Calculated properties

DFT (r2SCAN) gives LaCu4Ga (space group Cmmm) a lanthanum electric field gradient (V<sub>zz</sub>) of 5.37 ×10²¹ V/m², a quadrupole asymmetry parameter for lanthanum of 0.06, a La quadrupolar coupling constant C<sub>Q</sub> (absolute value) of 26.8 MHz, a maximum lanthanum nuclear quadrupole resonance (NQR) frequency of 5.73 MHz, a gallium electric field gradient (V<sub>zz</sub>) of 1.83 ×10²¹ V/m² and a quadrupole asymmetry parameter for gallium of 0.69.
DFT (r2SCAN) predicts that CaRh<sub>2</sub>B<sub>2</sub>N (space group #139) has a Fermi-level density of states of 0.25 per eV per atom.
HSE06+SOC predicts that electrons in hexagonal GaTe (space group P63/mmc) has a peak thermoelectric power factor per relaxation time at 300 K of 7.0 ×10¹⁰ W/(m K² s), a peak thermoelectric power factor per relaxation time at 600 K of 20 ×10¹⁰ W/(m K² s) and a peak thermoelectric power factor per relaxation time at 900 K of 33 ×10¹⁰ W/(m K² s).
r2SCAN+U predicts that a random alloy of VCrWO6 (space group P42/mnm) has a mixing enthalpy ΔH<sub>mix</sub> of -0.7 meV atom⁻¹, a symmetric Margules parameter W of -0.013 eV per shared site, a net spin magnetic moment per atom of 0.00 μ_B/atom, a calculated density of 6.71 g cm⁻³ and a relative volume of mixing ΔV<sub>mix</sub>/V<sub>Vegard</sub> of 0.0 %.
r2SCAN+U and HSE06 predicts that Mn<sub>2</sub>(BO<sub>3</sub>)F (space group #62) has a static relative permittivity of 10.5.
hybrid DFT (HSE06) gives the silver mercury gallium selenide AgHg<sub>2</sub>GaSe<sub>4</sub> (space group #121) a theoretical minimum direct energy gap of 0.60 eV, a theoretical band-gap energy (incl. SOC) of 0.51 eV and a theoretical spin-orbit-corrected direct band-gap energy of 0.51 eV.
r2SCAN+rVV10 with HSE06 band edges gives Cmcm CsCuO(110) on Pbcn BiVO4(001) a band offset VBM(CsCuO) − VBM(BiVO<sub>4</sub>) of 2.93 eV and a band offset CBM(CsCuO) − CBM(BiVO<sub>4</sub>) of 1.57 eV.
r2SCAN+SOC predicts that TeSe (space group #1) (remark: The undoped crystal's own electrons and holes change the coefficient by 10 μV/K or more up to 10¹⁸ per cm³ at 600 K and up to 10¹⁹ at 900 K, and the second set's often at heavier doping and lower temperature too. Those values hang on the gap, and on giving electrons and holes the same relaxation time. r2SCAN usually makes a gap too narrow. HSE06 gives these bands a gap of 0.86 eV) has an intrinsic Seebeck coefficient along the direction of highest electrical conductivity at 900 K of 140 μV K⁻¹, an intrinsic S at T = 300 K along the principal axis with the second-largest σ of -288 μV K⁻¹ and an intrinsic S at T = 600 K along the principal axis with the second-largest σ of -65 μV K⁻¹.
DFT (r2SCAN) gives Rb<sub>3</sub>TlTe<sub>2</sub>O<sub>8</sub> (space group #164) a Rb 4p PDOS per atom integrated over occupied states of 6.0, a band center ε_4p − E<sub>VBM</sub> of occupied Rb states of -9.11 eV, a Tl 6s PDOS per atom integrated over occupied states of 1.8, a band center ε_6s − E<sub>VBM</sub> of occupied Tl states of -2.15 eV, a Tl 6p PDOS per atom integrated over occupied states of 0.5 and a band center ε_6p − E<sub>VBM</sub> of occupied Tl states of -3.62 eV.
mBEEF gives CsF2 (space group I4/mmm) (+1.8% shear strain between [110] and [001]) a density of states within about 0.2 eV of the Fermi energy of 0.624 states/eV per atom and a ⟨v<sub>F</sub>⟩ of 3.729 10⁵ m/s.
DFT (r2SCAN) predicts that the lanthanum palladium platinum boride LaPdPt<sub>3</sub>B (space group #191) has a ħω_p (intraband, unscreened) of 3.89 eV, a minimum unscreened plasma energy over polarizations of 2.79 eV, a lowest volume plasmon energy E<sub>p</sub> of 20.00 eV, a plasmonic quality factor −ε<sub>1</sub>/ε<sub>2</sub> at 633 nm of 0.00, a solar absorptance α<sub>s</sub> (opaque) of 40 % and a luminous transmittance of a 10 nm thick film of 21 %.
DFT-PBEsol predicts that BeInAlTeSe3 (space group P1) (at 6 GPa) has a frequency of the lowest Γ-point optical mode (negative values denote imaginary frequencies) of 64.80 1/cm, an average ε<sub>∞</sub> of 8.327 and a long-wavelength index of refraction (isotropic average) of 2.886.
r2SCAN shifted to the HSE06 gap predicts that NaAlP2S6 (space group Fdd2) has a refractive index along the a axis at 589 nm of 2.14, a refractive index at 589 nm for light polarized along b of 2.22 and a refractive index n in the crystallographic c direction at λ = 589 nm of 2.36.
HSE06+SOC predicts that free carriers (electrons) in indium tin telluride InSnTe (space group #166) has a Seebeck coefficient α for a doping density of 1e+18/cm³ at 600 K of -183 μV K⁻¹, a Seebeck coefficient α for a doping density of 1e+19/cm³ at 600 K of -105 μV K⁻¹ and a Seebeck coefficient α for a doping density of 1e+20/cm³ at 600 K of -121 μV K⁻¹.
r2SCAN+SOC gives holes in Cs2AgInCl6 double perovskite (space group Fm-3m) a Seebeck coefficient α for a doping density of 1e+18/cm³ at 600 K of 716 μV K⁻¹, a Seebeck coefficient α for a doping density of 1e+19/cm³ at 600 K of 518 μV K⁻¹, a Seebeck coefficient α for a doping density of 1e+20/cm³ at 600 K of 319 μV K⁻¹ and a Seebeck coefficient α for a doping density of 1e+21/cm³ at 600 K of 122 μV K⁻¹.
DFT (r2SCAN) predicts that TiZn intermetallic (space group #123) has a volume-normalized absorption cross section of a small nanosphere in water (400–700 nm) of 15 μm²/μm³ and a volume-normalized absorption cross section of a small nanosphere in water (700–1350 nm) of 6.0 μm²/μm³.
DFT (r2SCAN) predicts that the sodium chromium titanium selenide Na<sub>3</sub>Cr<sub>3</sub>TiSe<sub>8</sub> (space group #166) has an electron DOS effective mass of 3.0 mₑ, an effective DOS N<sub>c</sub> (T = 300 K) of 1.3e+20 cm⁻³, a spacing of the two lowest conduction bands in the spin channel of the CBM of 0.00 eV, an energy of the opposite-spin conduction band minimum above the CBM of 0.15 eV, a hole effective mass m<sub>h</sub>* of 0.94 mₑ and a valence band DOS mass of 1.5 mₑ.
CCSD(T) embedded in RPA+ gives In<sub>i</sub> diffusion in gallium phosphide GaP (q=+1) (remark: The region's orbitals weren't clearly set apart from the rest in both structures, so the two regions may not be alike; The program warned of embedding_orbital_count_uncertain) a migration energy for three-dimensional diffusion of 1.17 eV.
r2SCAN+rVV10 gives the potassium sodium magnesium chloride K<sub>3</sub>Na<sub>3</sub>MgCl<sub>8</sub> (space group #166) a formation energy from the elements of -2.21 eV per atom.
HISS predicts that Al<sub>2</sub>Ga<sub>2</sub>P<sub>2</sub>BiSb (space group #25) has a K<sub>0</sub> of 71 GPa.
DFT (r2SCAN) gives Ir<sub>4</sub>Zn intermetallic (space group #87) a Fermi-level density of states of 0.49 per eV per atom.
DFT (r2SCAN) gives RuRhGaGe (space group F-43m) a ħω_p (intraband, unscreened) of 3.58 eV, a lowest volume plasmon energy E<sub>p</sub> of 19.89 eV, a solar absorptance α<sub>s</sub> (opaque) of 43 %, a luminous transmittance of a 10 nm thick film of 22 % and a mean interband ε″ (800–2500 nm) of 39.
DFT (r2SCAN) predicts that V6GaAl5 (space group Immm) has a total magnetic moment per atom of 0.00 μ_B/atom.
hybrid DFT (HSE06) predicts that a complex of hafnium-site gallium and hafnium-site gallium in hafnium zirconium oxide HfZrO<sub>4</sub> (space group #7) (an ordered alloy) has a complex binding energy (E<sub>F</sub> at midgap, positive means attraction) of 0.00 eV.